[PBEsol+DMFT] rhombohedral TiSTe in R3̄m, No. 166: coefficient of the T-linear term in the electronic heat capacity = 3.099 mJ/(mol K²)
[DFT-r2SCAN] tetragonal ZnCu₃Y in I4mm, No. 107: energy above the convex hull = 90 meV/atom, cohesive energy = 3.63 eV/atom, DOS at the Fermi level = 0.49 per eV per atom, bare Sommerfeld coefficient = 5.80 mJ/(mol K²), crystallographic density Dx = 7.11 g/cc
[DFT-r2SCAN] tetragonal Ni₂La₂Sb in P4/mbm, No. 127: energy above the convex hull = 152 meV/atom, cohesive energy = 4.57 eV/atom, DOS at the Fermi level = 0.73 per eV per atom, bare Sommerfeld coefficient = 8.65 mJ/(mol K²), crystallographic density Dx = 7.68 g/cc, heat of formation with spin-orbit effects included = -0.633 eV/atom
[r2SCAN+rVV10] amorphous In₀.₇Hf₀.₃O₁.₆₅ (remark: a learned potential made the glass): vibrational entropy at 300 K = 2.68 k_B per atom, energy of zero-point motion = 61.6 meV/atom
[PBEsol+DMFT] V2ZnN in P63/mmc, (10-10) surface, 7.4 Å film: coefficient of the T-linear term in the electronic heat capacity = 13.268 mJ/(mol K²)
[PBEsol+DMFT] Z phase (CrNbN): coefficient of the T-linear term in the electronic heat capacity = 2.997 mJ/(mol K²)
[DFT-r2SCAN] monoclinic KEuN₃H₆ in P2₁/c, No. 14: energy above the convex hull = 0.0 meV/atom, cohesive energy = 3.41 eV/atom, DOS at the Fermi level = 0.15 per eV per atom, bare Sommerfeld coefficient = 3.8 mJ/(mol K²), crystallographic density Dx = 2.99 g/cc
[DFT-r2SCAN] kröhnkite-type Na₂Cd(SO₄)₂·2H₂O: S_vib(50 K) = 36 J/(mol K), S_vib(100 K) = 110 J/(mol K), S_vib(200 K) = 239 J/(mol K), S_vib(298 K) = 342 J/(mol K), S_vib(600 K) = 574 J/(mol K), S_vib(1000 K) = 777 J/(mol K)
[DFT-r2SCAN] orthorhombic CoScC₂ in Amm2, No. 38: lowest optical phonon frequency at Γ (imaginary shown as negative) = 217.5 cm⁻¹, orientation-averaged linear thermal expansion coefficient αL(300 K) = 7.411 ppm/°C, Gruneisen gamma at 300 K = 1.353, Cp at 300 K = 73.36 J/(mol K), S_298.15 = 68.36 J/(mol K)
[PET-OMAD-S (machine-learned potential)] wolframite-type scandium niobate (ScNbO4) in P2/c, No. 13: lowest optical phonon frequency at Γ (imaginary shown as negative) = 133.4 cm⁻¹, orientation-averaged linear thermal expansion coefficient αL(300 K) = 4.161 ppm/°C, Gruneisen gamma at 300 K = 0.744, Cp at 300 K = 114.12 J/(mol K), S_298.15 = 105.96 J/(mol K)
[PBEsol+DMFT] hexagonal CoRu₃ in P6₃/mmc, No. 194: coefficient of the T-linear term in the electronic heat capacity = 11.776 mJ/(mol K²)
[DFT-r2SCAN] rhombohedral Mn₂LaSi in R3m, No. 160: energy above the convex hull = 63 meV/atom, cohesive energy = 4.16 eV/atom, DOS at the Fermi level = 0.48 per eV per atom, bare Sommerfeld coefficient = 4.52 mJ/(mol K²), crystallographic density Dx = 5.53 g/cc
[DFT-r2SCAN] Sc7Mg in I4mm: energy above the convex hull = 79 meV/atom, cohesive energy = 3.67 eV/atom, DOS at the Fermi level = 0.96 per eV per atom, bare Sommerfeld coefficient = 18.16 mJ/(mol K²), crystallographic density Dx = 2.82 g/cc
[DFT-r2SCAN] monoclinic ZnIrRh₃ in C2/m, No. 12: energy above the convex hull = 80 meV/atom, cohesive energy = 5.09 eV/atom, DOS at the Fermi level = 0.98 per eV per atom, bare Sommerfeld coefficient = 11.55 mJ/(mol K²), crystallographic density Dx = 13.64 g/cc, heat of formation with spin-orbit effects included = -0.115 eV/atom
[DFT-r2SCAN] monoclinic Ru₂Y₂CP₂ in C2/m, No. 12: energy above the convex hull = 97 meV/atom, cohesive energy = 6.03 eV/atom, DOS at the Fermi level = 0.55 per eV per atom, bare Sommerfeld coefficient = 9.03 mJ/(mol K²), crystallographic density Dx = 6.54 g/cc
[DFT-r2SCAN] monoclinic Pd₅NiTi₆ in C2/m, No. 12: energy above the convex hull = 33 meV/atom, cohesive energy = 4.94 eV/atom, DOS at the Fermi level = 0.81 per eV per atom, bare Sommerfeld coefficient = 22.8 mJ/(mol K²), crystallographic density Dx = 8.06 g/cc